Simulation summary

CoPd3 (C2/m) was studied in MACE-MPA-0 (machine-learned potential), where its cell volume V equals 115.9 Å³, its number of atoms in the cell equals 8 and its volume per atom equals 14.48 Å³.

Within r2SCAN+D3(BJ)-ATM, Al₅N₂As₃ (#119) is found to have a unit-cell volume (Z = 2) of 332.2 Å³.

Ti2FeCoSi (C2/m) was studied in DFT (r2SCAN), where its volume of the conventional unit cell equals 779.4 Å³ and its number of formula units Z equals 12.

Within SCAN, MoSe2 (P42/mnm) is found to have a unit cell volume of 127.6 Å³ and a number of atoms in the cell of 6.